Calculated properties

Formula	Space group	Theory	Mixing enthalpy with respect to C2/m Ba₅Bi₂O₂ and C2/m Ba₅Sb₂O₂ [meV atom⁻¹]
Ba₅BiSbO₂	#8	DFT (r2SCAN)	0.361